{"formula": "NiAgIn4", "sg": "P4/mmm", "xc": "SevenNet-l3i5 (machine-learned potential)", "V/N [Å^3/atom]": 22.9}
{"formula": "Ga4SrRaO8", "sg": "No. 44", "xc": "r2SCAN", "effective electron mass in the c direction [m₀]": 0.33, "electron effective mass along b [m₀]": 0.35, "me*[100] [m₀]": 0.39}
{"formula": "BeHg3SeTe3", "sg": "R3m", "xc": "HSE06", "V/N [Å^3/atom]": 30.5}
{"formula": "orthorhombic HgO", "xc": "r2SCAN+rVV10", "one-dimensional rms displacement of Hg atoms at 0 K [Å]": 0.038, "one-dimensional rms displacement of O atoms at 0 K [Å]": 0.066}
{"formula": "Zr3Rb2OF12", "sg": "No. 166", "case": "at 600 kelvin", "xc": "r2SCAN", "lattice heat conductivity [W/mK]": 0.94, "κL (isotopically pure) [W/mK]": 0.94, "κL at 100 nm grain size [W/mK]": 0.92, "thermal diffusivity α (lattice only) [mm²/s]": 0.34, "isochoric heat capacity Cv [MJ/(m³ K)]": 2.76, "anharmonic linewidth/frequency (heat-capacity-weighted, %)": 7.4}
{"formula": "Sb3Te2S", "sg": "No. 164", "xc": "r2SCAN+rVV10", "ΔEf [eV/atom]": -0.15}
{"formula": "Al0.9375Ga0.0625N/Al0.625Ga0.375N on AlN(0001)", "xc": "HSE06 + spin-orbit coupling", "remark": "this method failed a lab check: barrier for holes", "valence band step from Al0.625Ga0.375N to Al0.9375Ga0.0625N [eV]": -0.280}
{"formula": "HgPb2ZnS4", "sg": "No. 111", "xc": "PET-OMat-S (machine-learned potential)", "V/N [Å^3/atom]": 29.4}
{"formula": "Ta6BaO16", "sg": "No. 38", "case": "negative charge carriers (e⁻)", "xc": "HSE06 + spin-orbit coupling", "(PF/τ)_max (300 K) [×10¹⁰ W/(m K² s)]": 10, "(PF/τ)_max (600 K) [×10¹⁰ W/(m K² s)]": 24, "(PF/τ)_max (900 K) [×10¹⁰ W/(m K² s)]": 40}
{"formula": "ZnMgSe2", "sg": "No. 31", "case": "H interstitial (H_{i})", "xc": "r2SCAN+rVV10 with HSE06 band edges", "ε(+/−) − Ev [eV]": 1.61, "Ec − ε(+/−) [eV]": 1.40}
{"formula": "PdYSrSe3", "sg": "No. 63", "xc": "r2SCAN", "R(450 nm) [%]": 26, "R(550 nm) [%]": 23, "R(633 nm) [%]": 20, "R(650 nm) [%]": 20}
{"formula": "In4CdP4Se", "sg": "No. 160", "case": "+2.4% [1-100]/[11-20] shear strain", "xc": "SevenNet-0 (machine-learned potential)", "strain energy [meV/atom]": 1.320, "τ_shear [GPa]": 0.638}